PBEsol run on Au5Pd4 in C2/m, no. 12 (remark: doubtful: two programs disagree under PBEsol) finished: cell volume V (18 atoms) = 288.9 Å³